Task: estimate the r2SCAN result for SbO2F (Cc).
Answer: density 5.72 g/cm³, energy above competing phases 24 meV/atom and cohesive energy 3.98 eV/atom

Task: estimate the revTPSS result for CaCr₄C₄ (I4/m, No. 87).
Answer: density 5.15 g/cm³ and states at Fermi level 0.55 per eV per atom

Q: What does r²SCAN+rVV10 give for LiZrON (Pmmn, No. 59)?
A: The density is 4.91 g/cm³ and the cohesive energy is 6.17 eV/atom.

Task: estimate the PBEsol result for PdFe (Pm-3m) (remark: not the ground state).
Answer: density 9.930 g/cm³, mean distance to the nearest neighbour 2.602 Å, lattice constant a 3.005 Å and mean distance from the Pd site to its 8 nearest neighbours 2.602 Å

Q: What does a learned potential give for melt-quenched amorphous SiO₂–Ta₂O₅ (96.4 mol% SiO₂, 3.6 mol% Ta₂O₅)?
A: The density is 2.555 g/cm³, the number density is 65.429 atoms/nm³ and the mean coordination of the cations is 4.070.

Task: estimate the r2SCAN result for CaFe3 (P4mm).
Answer: density 4.60 g/cm³, energy above competing phases 509 meV/atom, cohesive energy 3.51 eV/atom and states at Fermi level 0.95 per eV per atom

Q: What does r2SCAN give for Ba₂AgCuSb₂ (P6̄m2, No. 187)?
A: The density is 6.224 g/cm³, the mean distance to the nearest neighbour is 3.027 Å, the lattice constant a is 4.745 Å, the lattice constant c is 9.437 Å and the mean distance from the Sb site to its 3 nearest neighbours is 2.739 Å.

Task: estimate the r2SCAN result for Ni₃CrSe₄ (P4̄3m, No. 215).
Answer: density 5.76 g/cm³

Task: estimate the r²SCAN+rVV10 result for SrDyAuSe₃ (Pnma, No. 62).
Answer: density 7.60 g/cm³ and energy above competing phases 47 meV/atom

Task: estimate the r²SCAN+U result for Fe4Ru2O11 (Cc).
Answer: density 5.69 g/cm³ and energy above competing phases 39 meV/atom

Q: What does r2SCAN give for Ru₃Au₅ (C2/m, No. 12)?
A: The density is 16.66 g/cm³, the energy above competing phases is 40 meV/atom, the cohesive energy is 4.46 eV/atom and the states at Fermi level is 0.49 per eV per atom.

Q: What does r2SCAN give for MgBi₂N (P6₃/mmc, No. 194)?
A: The density is 8.608 g/cm³, the mean distance to the nearest neighbour is 2.739 Å, the lattice constant a is 3.482 Å, the lattice constant c is 16.77 Å and the mean distance from the Bi site to its 3 nearest neighbours is 2.550 Å.

Q: What does HSE06 give for cesium tribromide (P1̄, No. 2)?
A: The density is 3.073 g/cm³, the mean distance to the nearest neighbour is 2.819 Å, the lattice constant a is 7.258 Å, the lattice constant b is 7.463 Å, the lattice constant c is 8.531 Å and the mean distance from the Cs site to its 8 nearest neighbours is 3.778 Å.

Task: estimate the r²SCAN+rVV10 result for amorphous Al49Zr20K17B14 oxide (remark: a learned potential made the glass).
Answer: density 3.167 g/cm³, Young's modulus 79.585 GPa, mean coordination of the cations 5.053, mean bond length 2.128 Å and formation energy -3.098 eV/atom

Q: What does r2SCAN give for Li₃Te₂ (C2/m, No. 12)?
A: The density is 3.62 g/cm³, the energy above competing phases is 67 meV/atom and the cohesive energy is 2.86 eV/atom.

Task: estimate the r2SCAN result for YInO₂S (P4mm, No. 99).
Answer: density 5.007 g/cm³, mean distance to the nearest neighbour 2.225 Å, lattice constant a 3.876 Å, lattice constant c 5.913 Å and mean distance from the In site to its 4 nearest neighbours 2.147 Å

Task: estimate the r2SCAN result for LiBa4Pb12 (Im-3m).
Answer: density 9.07 g/cm³, energy above competing phases 39 meV/atom, cohesive energy 3.02 eV/atom and states at Fermi level 0.58 per eV per atom

Task: estimate the r²SCAN+rVV10 result for a-Si₂₃.₈Ca₁₈.₇O₃₉.₆N₁₇.₈ (remark: a learned potential made the glass).
Answer: density 2.928 g/cm³, Young's modulus 104.193 GPa, mean coordination of the cations 4.973, mean bond length 2.087 Å and formation energy -2.577 eV/atom

Q: What does r2SCAN give for Co₁₈Au₂₀Ge₃ (P3̄, No. 147)?
A: The density is 14.51 g/cm³, the energy above competing phases is 86 meV/atom, the cohesive energy is 3.96 eV/atom and the states at Fermi level is 0.53 per eV per atom.

Task: estimate the r2SCAN result for a-Ta₇₆Co₁₃W₁₁ (at.%) (remark: a learned potential made the glass).
Answer: density 15.9 g/cm³

Task: estimate the r2SCAN result for a-Ta₆₁Co₂₂Al₉Si₈ (at.%) (remark: a learned potential made the glass; some cells are partly ordered).
Answer: density 13.4 g/cm³

Task: estimate the r2SCAN result for In3C2 (P-1).
Answer: density 6.00 g/cm³ and states at Fermi level 0.27 per eV per atom

Task: estimate the r²SCAN+rVV10 result for melt-quenched amorphous Al₀.₆₃Si₀.₃₇O₁.₄₂N₀.₁₈ (remark: a learned potential made the glass).
Answer: density 2.92 g/cm³

Q: What does r2SCAN give for Mn₂ZnAl (I4/mmm, No. 139)?
A: The density is 6.16 g/cm³, the energy above competing phases is 33 meV/atom, the cohesive energy is 3.07 eV/atom and the states at Fermi level is 0.56 per eV per atom.